DFT results

With r2SCAN, we obtain for Co₂La₈Ca (C2/m) an imaginary part of the interband dielectric function at 3 eV of 12 and an imaginary part of the interband dielectric function at 5 eV of 4.0. With r2SCAN+rVV10, we obtain for OsTaTe₄ (Pmn2₁) a maximum ρλ over the transport axes of 196 ×10⁻¹⁶ Ω m². Calculations on MnNiTe4 (P2/m) with LDA yield a density of electronic states g(E) within roughly 0.4 eV on either side of the Fermi level of 0.698 states/eV per atom, a spin polarisation in the vicinity of the Fermi level of -17.25 % and a max. atomic spin moment ms of 2.799 Bohr magnetons. Calculations on SrRbCsH₄ (Cmcm) with PET-OMat-S (machine-learned potential) yield an E_f of -0.3 eV per atom.